DFT (r2SCAN) run on Ba3Lu4O9 (space group R3) finished: r2SCAN phonon thermal conductivity κph in the direction of best heat conduction at room temperature = 1.63 W/mK